Computed values

Task: estimate the r²SCAN result for Sc6IrSe2 [P-62m].
Answer: absorption cross section per particle volume (C_abs/V) for a small sphere immersed in water, 400 to 700 nm 21 μm²/μm³ and absorption cross section per particle volume (C_abs/V) for a small sphere immersed in water, 700 to 1350 nm 5.0 μm²/μm³

Q: What does HSE06 give for AcFeO3 [Imma]?
A: The max. abs. magnetic moment per Fe atom (within atomic spheres) is 3.97 Bohr magnetons.